First-principles data

formula  space group  functional  result
Au6BaGe  R-3m  r2SCAN  d_NN(Au–Ge) 2.53 Å; d_NN(Ba–Au) 3.53 Å
C15b Ni4MgY  -  r2SCAN  smallest nickel–nickel separation d_min 2.43 Å; d_NN(Mg–Ni) 2.88 Å; d_NN(Y–Ni) 2.88 Å
K2Fe4Cm2O11  Cmmm  r²SCAN+U  d_NN(Fe–O) 1.86 Å; nearest-neighbour distance d(Cm–O) 2.48 Å; d_NN(K–O) 2.74 Å
V2PdAgS4  P-3m1  r2SCAN  d_NN(Pd–S) 2.28 Å; d_NN(V–S) 2.34 Å; d_NN(Ag–S) 2.40 Å
Zn6Pd3Sr2  P-62m  r2SCAN  smallest zinc–zinc separation d_min 2.54 Å; d_NN(Pd–Zn) 2.55 Å; d_NN(Sr–Pd) 3.19 Å
Ir2Si  Pnma  r2SCAN  d_NN(Ir–Si) 2.41 Å
Cs2RbRh3F12  R-3m  r2SCAN  d_NN(Rh–F) 1.96 Å; d_NN(Rb–F) 2.77 Å; d_NN(Cs–F) 2.91 Å
SrIn2P2  P63/mmc  r²SCAN+rVV10  d_NN(In–P) 2.63 Å; d_NN(Sr–P) 3.06 Å